Crystal	Space group	Functional	Remark	Result
MgCa₂Se₃	Immm, orthorhombic	PBEsol	-	unit cell volume (12 atoms) 283.7 Å³; volume per atom 23.64 Å³
L12 Pt3Fe	Pm-3m	SevenNet-0 (machine-learned potential)	not the ground state	unit cell volume 58.49 Å³; number of formula units Z 1; volume per atom 14.62 Å³